First-principles data

crystal; symmetry; functional; remark; result
Mg4SSeTe2; Aem2, #39; DFT-PBEsol; -; "cell volume 910.2 Å³; number of formula units Z 4"
MgCd3SeTe3; Pm, #6; optB88-vdW; -; "cell volume 273.8 Å³; number of atoms in the cell 8"
intermetallic CoRu2; Cmcm, #63; DFT-r2SCAN; -; "cell volume 149.3 Å³; number of formula units Z 4"
PbZn15Be16Se32; I-4; B3LYP; -; "cell volume 2689 Å³; number of atoms in the cell 128; volume per atom 21.01 Å³"
Cu2CdGeTe2Se2; Fmm2, #42; DFT-r2SCAN; -; "cell volume (Z = 4) 826.0 Å³; volume per atom 25.81 Å³"
anticotunnite Li2O; -; rigid-ion Morse (force field); -; "cell volume 93.15 Å³; number of atoms in the cell 12; volume per atom 7.762 Å³"
Hf3SiC; Pm-3m, #221; SevenNet-l3i5 (machine-learned potential); -; "cell volume 84.59 Å³; number of formula units Z 1; volume per atom 16.92 Å³"
tarapacaite (K2CrO4); -; DFT-PBE; -; "cell volume 493.9 Å³; number of atoms in the cell 28"
SiO2; Pna2_1, #33; PET-OMat-S+D3(BJ) (machine-learned potential); -; cell volume (12 atoms) 172.6 Å³
Se2S; C2, #5; PET-OMAD-S+D3(BJ) (machine-learned potential); doubtful: it relaxed to a cell whose proportions differ from the given one's by over 8%; "cell volume 127.9 Å³; number of atoms in the cell 6"
scandium gallium nitride (ScGa4N5); P3m1, #156; r²SCAN+rVV10; -; "cell volume 114.8 Å³; number of formula units Z 1; volume per atom 11.48 Å³"
CsKCd2P2; C2/m; PET-OMat-S (machine-learned potential); -; cell volume (12 atoms) 375.7 Å³